Compound, Symmetry, Method, Cell volume (56 atoms) [Å³]
calcium diazide, Fddd, r2SCAN, 736.4